Compound; Symmetry; Theory; Y 4d orbital occupancy per atom; Se 4p orbital occupancy per atom; Selenium 4p band centre (filled states only, valence band top at zero) [eV]
Y2Se3; P21/m; r²SCAN+rVV10; 1.7; 4.7; -1.75